Calculated properties

Cu3GaS4 [I-42m] was studied in r2SCAN, where its real permittivity ε′ at 633 nm equals 0.10 and its imaginary part of the dielectric constant at a wavelength of 633 nm equals 0.66.